crystal; space group; theory; result
cubic ReLaBa2O6; Fm-3m; r2SCAN; "mean Bader basin volume (Ba) 24.2 Å³; mean Bader basin volume (La) 17.3 Å³; mean Bader basin volume (Re) 10.0 Å³; mean Bader basin volume (O) 14.0 Å³"
monoclinic BiSbS3; C2/m; r²SCAN+rVV10; "mean Bader basin volume (Bi) 22.6 Å³; mean Bader basin volume (Sb) 22.5 Å³; mean Bader basin volume (S) 27.5 Å³"
cubic Fe4TaY; F-43m; r2SCAN; "mean Bader basin volume (Y) 13.5 Å³; mean Bader basin volume (Ta) 18.4 Å³; mean Bader basin volume (Fe) 14.5 Å³"
triclinic C6H2N2S2; P-1; r²SCAN+rVV10; "mean Bader basin volume (C) 10.4 Å³; mean Bader basin volume (H) 5.3 Å³; mean Bader basin volume (N) 20.9 Å³; mean Bader basin volume (S) 22.5 Å³"
monoclinic Fe5Na3O9; C2/c; r²SCAN+U; "mean Bader basin volume (Na) 8.6 Å³; mean Bader basin volume (Fe) 9.2 Å³; mean Bader basin volume (O) 15.9 Å³"
rhombohedral Ni3CoLa2; R-3m; r2SCAN; "mean Bader basin volume (La) 19.5 Å³; mean Bader basin volume (Ni) 14.8 Å³; mean Bader basin volume (Co) 14.7 Å³"
hexagonal Sn3Ir2RhSc3; P-62m; r2SCAN; "mean Bader basin volume (Sc) 10.7 Å³; mean Bader basin volume (Rh) 20.4 Å³; mean Bader basin volume (Ir) 26.2 Å³; mean Bader basin volume (Sn) 20.9 Å³"
orthorhombic RhIn10S10; Pbam; r²SCAN+rVV10; "mean Bader basin volume (In) 20.7 Å³; mean Bader basin volume (Rh) 22.7 Å³; mean Bader basin volume (S) 28.1 Å³"
hexagonal SnAlEu; P63/mmc; r2SCAN; "mean Bader basin volume (Eu) 21.9 Å³; mean Bader basin volume (Al) 17.2 Å³; mean Bader basin volume (Sn) 41.2 Å³"
perovskite VCdO3; Pnma; r²SCAN+U; "mean Bader basin volume (Cd) 13.1 Å³; mean Bader basin volume (V) 6.8 Å³; mean Bader basin volume (O) 11.1 Å³"
C28H26N4O10S2; P-1; r²SCAN+rVV10; "mean Bader basin volume (C) 9.0 Å³; mean Bader basin volume (H) 4.7 Å³; mean Bader basin volume (O) 17.7 Å³; mean Bader basin volume (N) 13.4 Å³; mean Bader basin volume (S) 24.4 Å³"
orthorhombic Sn3Rh2Ba; Cmcm; r2SCAN; "mean Bader basin volume (Ba) 27.9 Å³; mean Bader basin volume (Rh) 21.0 Å³; mean Bader basin volume (Sn) 23.7 Å³"
Rh8GeSb2; Immm; r2SCAN; "mean Bader basin volume (Rh) 15.4 Å³; mean Bader basin volume (Ge) 12.0 Å³; mean Bader basin volume (Sb) 18.1 Å³"
cubic RuWTa2; Fm-3m; r2SCAN; "mean Bader basin volume (Ta) 13.8 Å³; mean Bader basin volume (W) 18.8 Å³; mean Bader basin volume (Ru) 18.4 Å³"
CuAg4Au4; I4/mmm; r2SCAN; "mean Bader basin volume (Cu) 12.6 Å³; mean Bader basin volume (Ag) 15.8 Å³; mean Bader basin volume (Au) 18.9 Å³"
tetragonal PuOI; P4/nmm; r²SCAN+rVV10; "mean Bader basin volume (Pu) 19.6 Å³; mean Bader basin volume (O) 12.1 Å³; mean Bader basin volume (I) 42.7 Å³"
Li2LaCeF8; I-4; r²SCAN+U; "mean Bader basin volume (Li) 3.1 Å³; mean Bader basin volume (La) 17.4 Å³; mean Bader basin volume (Ce) 16.8 Å³; mean Bader basin volume (F) 15.3 Å³"
tetragonal Ag2SrBa2; P4/mbm; r2SCAN; "mean Bader basin volume (Ba) 34.8 Å³; mean Bader basin volume (Sr) 37.1 Å³; mean Bader basin volume (Ag) 43.0 Å³"
orthorhombic Mo13Ta3; Amm2; r2SCAN; "mean Bader basin volume (Ta) 15.3 Å³; mean Bader basin volume (Mo) 16.2 Å³"
triclinic O2SbCl2F6; P-1; r²SCAN+rVV10; "mean Bader basin volume (Sb) 8.2 Å³; mean Bader basin volume (Cl) 23.1 Å³; mean Bader basin volume (O) 12.5 Å³; mean Bader basin volume (F) 15.7 Å³"
tetragonal Pt14MnTa; P4/mmm; r2SCAN; "mean Bader basin volume (Ta) 11.3 Å³; mean Bader basin volume (Mn) 9.5 Å³; mean Bader basin volume (Pt) 16.0 Å³"
orthorhombic CuAc2RbS4; Cmcm; r²SCAN+rVV10; "mean Bader basin volume (Rb) 28.5 Å³; mean Bader basin volume (Cu) 15.1 Å³; mean Bader basin volume (Ac) 24.6 Å³; mean Bader basin volume (S) 33.2 Å³"
KClO4; Pnma; r2SCAN; "mean Bader basin volume (K) 19.4 Å³; mean Bader basin volume (Cl) 5.3 Å³; mean Bader basin volume (O) 16.2 Å³"
C4H14Cl2N2S2Te; P-1; r²SCAN+rVV10; "mean Bader basin volume (C) 8.5 Å³; mean Bader basin volume (H) 4.8 Å³; mean Bader basin volume (N) 13.2 Å³; mean Bader basin volume (Te) 34.9 Å³; mean Bader basin volume (S) 28.4 Å³; mean Bader basin volume (Cl) 35.5 Å³"